We ran r2SCAN on an Y dopant on a La site in glassy La2Si2O7 (mean over sites) (remark: the same calculation in HSE06 failed its lab check; a learned potential made the glass) and found that its (0/+1) level relative to the valence band maximum is 0.17 eV and its (−1/0) level relative to the valence band maximum is 4.45 eV.
We ran r²SCAN with HSE06 band edges on a Cr dopant on a Mg site in ordered Mg0.25Zn0.75O (space group Pmn2_1) (remark: further charges may be stable) and found that its (+1/+2) level relative to the valence band maximum is 1.99 eV and its (+1/+2) level's depth below the conduction band minimum is 1.22 eV.
We ran r²SCAN with HSE06 band edges on a H interstitial in ordered Hf0.5Zr0.5O2 (space group P2_1) (remark: further charges may be stable) and found that its (−1/+1) level relative to the valence band maximum is 3.90 eV and its (−1/+1) level's depth below the conduction band minimum is 1.81 eV.
We ran DD-RSH-CAM on Pb on Bi's site in BiNbO4 (space group P-1) (site 2i at 0.27 0.12 0.63) and found that its (−1/+1) level relative to the valence band maximum is 1.26 eV and its (−1/+1) level's depth below the conduction band minimum is 3.19 eV.